Calculated properties

## Au3Mg2SnY3 (Amm2)
r2SCAN results
convex hull distance ΔE_hull: 0.0 meV per atom
cohesive energy per atom: 4.08 eV per atom
density of states at the Fermi level: 0.47 per eV per atom
Sommerfeld constant without mass enhancement: 9.99 mJ/(mol K²)
D_calc: 8.34 g/cm³
DFT+SOC formation energy: -0.848 eV per atom

## BNi3YZn (P6/mmm)
r2SCAN results
convex hull distance ΔE_hull: 0.0 meV per atom
cohesive energy per atom: 4.82 eV per atom
density of states at the Fermi level: 0.37 per eV per atom
Sommerfeld constant without mass enhancement: 5.22 mJ/(mol K²)
D_calc: 7.43 g/cm³